Calculated properties

| formula | symmetry | method | remark | magnetic moment per formula unit [μB] |
|---|---|---|---|---|
| Ca2SbO3(OH)3 | P31m | r2SCAN | - | 0.00 |
| LiTi4N5 | C2/m | r2SCAN | - | 0.00 |
| strontium ruthenium iron sulfide Sr3RuFe2S9 | P-3m1 | HSE06 | doubtful; another spin order may be lower | 6.88 |
| Sr(SeCN)2 | C2/c | r2SCAN+rVV10 | - | 0.00 |
| NaReSiO6 | P2/c | r2SCAN+rVV10 | - | 0.00 |
| CoScTe | F-43m | rev-vdW-DF2 | - | 0.00 |
| BaSrNiWO6 | P4/nmm | r2SCAN+U | - | 0.00 |
| ScHfFe4 intermetallic | F-43m | WC | - | 5.58 |
| MgBeB4C4 | Cm | r2SCANh | - | 0.00 |
| molybdenum antimonide Mo3Sb | Pm-3n | r2SCAN+rVV10 | - | 0.00 |
| CaScFe2Si2C | Cm | r2SCAN | - | 0.17 |
| LiC2O2 | I-4 | r2SCAN | - | 0.00 |
| strontium aluminum selenide SrAl2Se4 | C2/c | r2SCAN | - | 0.00 |
| cesium chromium telluride CsCrTe2 | R3m | MGGAC | other calculations of this phase find no net moment | 3.00 |
| RuRhNi2Cu8 intermetallic | I4/mmm | PBEsol | doubtful; another spin order may be lower | 0.95 |
| Zr(OH)4 | Cmmm | r2SCAN+D4 | - | 0.00 |